r²SCAN predicts that the (110) surface plane of yttrium ruthenium germanide (Y2RuGe) (Fm-3m, No. 225) has a specific surface energy of 0.86 J/m2. PET-OMat-S (machine-learned potential) gives orthorhombic PdGe (001) (9.5 Å thick film) a specific surface energy of 0.99 J/m2. PBE predicts that the (210) surface plane of IrBe intermetallic (Pm-3m, No. 221) has a specific surface energy of 2.64 J/m2. r²SCAN predicts that the (115) surface plane of ZrIr5AuAl3 intermetallic (P4/mmm, No. 123) has a specific surface energy of 2.19 J/m2. PET-OMAD-S (machine-learned potential) gives the (10-10) surface plane of hafnium titanium nitride (Hf2TiN3) (P-3m1, No. 164) (8.2 Å thick film) a specific surface energy of 2.87 J/m2. PBEsol predicts that the (101) surface plane of potassium iron arsenide (KFe2As2) (I4/mmm, No. 139) (3.6 Å thick film) has a specific surface energy of 1.01 J/m2. r2SCAN+rVV10 predicts that the (221) surface plane of BaPb3 intermetallic (Pm-3m, No. 221) has a specific surface energy of 0.59 J/m2. LDA+U gives TiGeO4 (010) (Cmmm, No. 65) (9.6 Å thick film) (remark: doubtful: it includes the strain energy of another functional's geometry) a specific surface energy of 1.53 J/m2.